First-principles data

| Crystal | Symmetry | System | Functional | Remark | Result |
|---|---|---|---|---|---|
| La-Co-Ni compound La12Co5Ni | C2/m | - | r²SCAN+rVV10 | - | energy above the ground-state hull 120 meV/atom; atomisation energy per atom 4.43 eV per atom; Fermi-level density of states 0.96 per eV per atom; bare electronic specific heat coefficient γ 40.7 mJ/(mol K²); density 6.20 g/cm^3 |
| manganese gold scandium sulfide (MnAu8Sc7S16) | C2/m | - | r²SCAN, harmonic | - | band-edge frequency ratio f_upper/f_lower of the first phononic bandgap calculated with r2SCAN (1 if no gap exists) 1.13; r2SCAN-calculated energy of zero-point motion 37.1 meV/atom; r2SCAN vibrational entropy at 298 K 1091 J/(mol K) |
| Hf-Cu compound HfCu2 | I4/mmm | - | r²SCAN | - | energy above the ground-state hull 60 meV/atom; atomisation energy per atom 4.84 eV per atom; Fermi-level density of states 0.47 per eV per atom; bare electronic specific heat coefficient γ 3.30 mJ/(mol K²); density 11.4 g/cm^3; energy of formation including the spin-orbit interaction -0.123 eV per atom |
| WTiMo2O8 | Cm | - | PBEsol+DMFT | - | Sommerfeld constant 27.55 mJ/(mol K²) |
| MnNiGe | P4/nmm | - | r²SCAN | - | energy above the ground-state hull 43 meV/atom; atomisation energy per atom 4.21 eV per atom; Fermi-level density of states 0.28 per eV per atom; bare electronic specific heat coefficient γ 1.98 mJ/(mol K²); density 7.66 g/cm^3 |
| Ca-La-Ni compound CaLa3Ni14 | R3m | - | r²SCAN | - | energy above the ground-state hull 1 meV/atom; atomisation energy per atom 4.62 eV per atom; Fermi-level density of states 0.71 per eV per atom; bare electronic specific heat coefficient γ 30.2 mJ/(mol K²); density 8.14 g/cm^3 |
| Ca2CrAs3 | P-1 | - | PBEsol+DMFT | - | Sommerfeld constant 8.748 mJ/(mol K²) |
| Nb-Ni-Ir compound NbNiIr | P6_3/mmc | - | r²SCAN | - | energy above the ground-state hull 39 meV/atom; atomisation energy per atom 6.52 eV per atom; Fermi-level density of states 0.21 per eV per atom; bare electronic specific heat coefficient γ 1.50 mJ/(mol K²); density 13.59 g/cm^3; energy of formation including the spin-orbit interaction -0.449 eV per atom |
| samarium nickel antimonide (SmNi2Sb2) | P4/nmm | - | PBEsol+DMFT | not the ground state | Sommerfeld constant 6.315 mJ/(mol K²) |
| Mg-In-Ga compound Mg5InGa6 | Immm | - | r²SCAN | - | energy above the ground-state hull 76 meV/atom; atomisation energy per atom 2.42 eV per atom; Fermi-level density of states 0.34 per eV per atom; bare electronic specific heat coefficient γ 9.7 mJ/(mol K²); density 4.77 g/cm^3 |
| chromium germanide (Cr3Ge) | Fm-3m | under biaxial strain of +1% in the (111) plane, other dimensions fixed | PBEsol+DMFT | - | Sommerfeld constant 16.988 mJ/(mol K²) |
| gadolinium scandium gallium oxide (Gd2Sc2Ga2O) | I4/mmm | - | r²SCAN | - | energy above the ground-state hull 0.0 meV/atom; atomisation energy per atom 4.94 eV per atom; Fermi-level density of states 0.34 per eV per atom; bare electronic specific heat coefficient γ 5.67 mJ/(mol K²); density 6.46 g/cm^3 |
| CaRu2S5O | Cm | +1% uniaxial strain along [100] | PBEsol+DMFT | - | Sommerfeld constant 10.656 mJ/(mol K²) |
| Ca-La-Ga compound Ca2LaGa6 | P6/mmm | - | r²SCAN | - | energy above the ground-state hull 16 meV/atom; atomisation energy per atom 3.45 eV per atom; Fermi-level density of states 0.35 per eV per atom; bare electronic specific heat coefficient γ 7.47 mJ/(mol K²); density 5.05 g/cm^3 |
| Zr2MnZn | P4/mmm | - | PBEsol+DMFT | - | Sommerfeld constant 7.904 mJ/(mol K²) |
| Sr4Pt2Ga3 | C2/m | - | r²SCAN | - | energy above the ground-state hull 89 meV/atom; atomisation energy per atom 3.67 eV per atom; Fermi-level density of states 0.38 per eV per atom; bare electronic specific heat coefficient γ 8.10 mJ/(mol K²); density 6.47 g/cm^3; energy of formation including the spin-orbit interaction -0.652 eV per atom |
| Y-Ni-Pd-Ga compound Y2Ni3PdGa4 | P-4m2 | - | r²SCAN | - | energy above the ground-state hull 19 meV/atom; atomisation energy per atom 4.43 eV per atom; Fermi-level density of states 0.58 per eV per atom; bare electronic specific heat coefficient γ 13.7 mJ/(mol K²); density 7.46 g/cm^3 |
| B3PAsSb | Cm | - | PET-OMAD-S (machine-learned potential) | - | softest optical mode frequency at q = 0 (negative if unstable) 138.1 cm^-1; average linear CTE at 300 K 3.332 ppm/K; heat-capacity-weighted average of the mode Grüneisen parameters at 300 K 0.663; molar heat capacity at constant pressure and 300 K 103.08 J/(mol K); entropy S at T = 298.15 K 99.48 J/(mol K) |
| Hf-Co-Zn compound Hf4Co5Zn | P4/mmm | - | r²SCAN | - | energy above the ground-state hull 17 meV/atom; atomisation energy per atom 5.39 eV per atom; Fermi-level density of states 0.48 per eV per atom; bare electronic specific heat coefficient γ 11.4 mJ/(mol K²); density 11.83 g/cm^3; energy of formation including the spin-orbit interaction -0.339 eV per atom |
| thallium palladium chloride (Tl2PdCl4) | P4/mmm | - | r²SCAN+rVV10 | - | phonon entropy at 50 K 72.8 J/(mol K); phonon entropy at 100 K 147.0 J/(mol K); phonon entropy at 200 K 247.1 J/(mol K); phonon entropy at 298 K 311.5 J/(mol K); phonon entropy at 600 K 430.5 J/(mol K); phonon entropy at 1000 K 519.4 J/(mol K) |
| zirconium rhodium silicide (ZrRhSi3) | Cmmm | - | r²SCAN | - | energy above the ground-state hull 45 meV/atom; atomisation energy per atom 5.72 eV per atom; Fermi-level density of states 0.29 per eV per atom; bare electronic specific heat coefficient γ 3.45 mJ/(mol K²); density 5.68 g/cm^3 |
| Ni-Pt compound Ni2Pt | P1 | - | r²SCAN | - | energy above the ground-state hull 20 meV/atom; atomisation energy per atom 5.08 eV per atom; Fermi-level density of states 0.86 per eV per atom; bare electronic specific heat coefficient γ 6.09 mJ/(mol K²); density 13.95 g/cm^3; energy of formation including the spin-orbit interaction -0.079 eV per atom |
| Sc-Mg-In compound ScMgIn2 | Cmcm | - | r²SCAN | - | energy above the ground-state hull 59 meV/atom; atomisation energy per atom 3.01 eV per atom; Fermi-level density of states 0.34 per eV per atom; bare electronic specific heat coefficient γ 3.20 mJ/(mol K²); density 5.63 g/cm^3 |
| Zr-Ni-Au compound Zr11Ni4Au9 | Cmmm | - | r²SCAN | - | energy above the ground-state hull 9 meV/atom; atomisation energy per atom 5.25 eV per atom; Fermi-level density of states 0.50 per eV per atom; bare electronic specific heat coefficient γ 28.3 mJ/(mol K²); density 11.35 g/cm^3; energy of formation including the spin-orbit interaction -0.611 eV per atom |